| compound | space group | system | theory | remark | result |
|---|---|---|---|---|---|
| Ba₅TaN₄F₂ | Amm2 | - | r2SCAN meta-GGA | has imaginary modes | largest imaginary phonon frequency -52 cm⁻¹ |
| Ba₃As | R3̄m | (112̄0) surface plane, 6.9 Å thick layer | HSE06 hybrid DFT | - | WF 2.36 eV |
| GaAl4Sb5 | Imm2 | - | r²SCAN+rVV10 and r²SCAN | - | hole–LO-phonon Fröhlich coupling αh 0.119; hole polaron binding energy 4.4 meV; effective LO phonon energy ħω_LO 37 meV |
| Ce₃Sb₂N₂ | C2/m | - | r2SCAN meta-GGA | - | distance to the convex hull 38 meV/atom; E_coh 5.23 eV/atom; ρ_calc 7.06 g/cm^3; formation energy with SOC -1.446 eV/atom |
| DyTl₃ | Pm3̄m | - | r2SCAN meta-GGA | - | perceptual lightness L* 88; a* value 0.00; color parameter b* 6; chroma in the CIE L*a*b* colour space 6 |
| LiWF₆ | P1̄ | - | r²SCAN+U | - | total magnetic moment per atom 0.12 μ_B/atom |
| YFe₄P₁₂ | Im3̄ | - | r2SCAN meta-GGA | metallic, and in good metals electrons carry most of the heat | bulk modulus divided by modulus of rigidity 1.31; compressional wave velocity 8.29 km s⁻¹; transverse sound velocity 5.10 km s⁻¹; Debye sound velocity vD 5.63 km s⁻¹; TD 700 K; κ_min 1.8 W/m-K |
| La₂Pd₃AgAs₄ | P4̄m2 | - | r2SCAN meta-GGA | - | electron occupation of the 5d subshell per lanthanum atom 2.1; EF-referenced center of mass of the occupied La 5d partial DOS -2.94 eV; electron occupation of the 4f subshell per lanthanum atom 0.2; EF-referenced center of mass of the occupied La 4f partial DOS -1.86 eV; electron occupation of the 4d subshell per palladium atom 9.2; EF-referenced center of mass of the occupied Pd 4d partial DOS -3.68 eV |
| V₂MoRu | P4/mmm | - | r2SCAN meta-GGA | - | Vzz at the V nucleus 0.86 ×10²¹ V/m²; EFG asymmetry (V) 0.73; absolute value of eQV_zz/h at the vanadium nucleus 1.08 MHz; highest zero-field quadrupole resonance frequency of the V nuclei 0.219 MHz; Vzz at the Mo nucleus -5.17 ×10²¹ V/m²; EFG asymmetry (Mo) 0.00 |
| Ba₈Bi₄O₁₇ | P1 | (001) surface plane, top layer O, then Ba₂O and, on the other side, top layer O, then Bi | r2SCAN meta-GGA | - | averaged surface energy E_surf 0.61 J m-2; mean tensile surface stress τ (in-plane average) 0.3 N/m |
| anti-Ruddlesden–Popper Ba₄As₂O | I4/mmm | As/Ba site exchange, charge: 0 | r²SCAN+rVV10 | - | energy required to interchange two atoms on nearby lattice sites 5.44 eV |
| ZrCoIr2 | P4/mmm | - | r2SCAN meta-GGA | - | formation energy -0.58 eV/atom |
| SrMoO₃ | C2/m | - | r²SCAN+U | - | dω/dP of the highest-frequency phonon 23.8 cm-1/GPa; −∂ln ν/∂ln V for the topmost phonon mode 3.16; bulk modulus 174 GPa |
| Sr₂CaAg₄Zn₃ | P4̄m2 | - | r2SCAN meta-GGA | - | absolute value of eQV_zz/h at the calcium nucleus 1.46 MHz; highest zero-field quadrupole resonance frequency of the Ca nuclei 0.313 MHz |
| Na2Pt2CuAg | C2/m | - | r2SCAN meta-GGA | - | total magnetic moment per atom 0.00 μ_B/atom |
| La₃Rh₈Au | R3̄m | - | r2SCAN meta-GGA | - | electronic density of states at the Fermi level N(EF) 0.69 per eV per atom |